Formula	Space group	System	Method	Result
BaNiBiO6	P312, #149	on the lattice of BaPtBiO6	MACE-MPA-0 (machine-learned potential)	lowest optical phonon at the zone centre (negative if imaginary) 56.55 cm⁻¹
BaPBiO6	P312, #149	-	r2SCAN+D3(BJ)-ATM	lowest optical phonon at the zone centre (negative if imaginary) 95.34 cm⁻¹; mean electronic relative permittivity 3.945; long-wavelength refractive index (mean over directions) 1.986; birefringence (extraordinary less ordinary index) -0.340
Sc3RuAg2	P4/mmm, #123	-	PBEsol	lowest optical phonon at the zone centre (negative if imaginary) 77.67 cm⁻¹
Ga7Sb5As2	R3m, #160	-	PET-OMAD-S+D3(BJ) (machine-learned potential)	lowest optical phonon at the zone centre (negative if imaginary) 24.93 cm⁻¹
Rb2CuAuC4	Pmmm, #47	-	Hartree-Fock+SOC	lowest optical phonon at the zone centre (negative if imaginary) 27.56 cm⁻¹
cinnabar (mercuric sulfide)	P3221, #154	+0.8% biaxial strain in the (11-20) plane	PBEsol+D3	lowest optical phonon at the zone centre (negative if imaginary) 42.79 cm⁻¹
MgCdZnS3	Cm, #8	-	r2SCAN+D3(BJ)-ATM	lowest optical phonon at the zone centre (negative if imaginary) 65.25 cm⁻¹; mean electronic relative permittivity 4.815; long-wavelength refractive index (mean over directions) 2.194
Li2Al2SSe3	C2, #5	-	HSE06	lowest optical phonon at the zone centre (negative if imaginary) 87.33 cm⁻¹